Calculated properties

We ran hybrid DFT (HSE06) on Cd1 Cl6 Cs1 Cu1 (P312, #149) and found that its calculated band gap is 1.8 eV.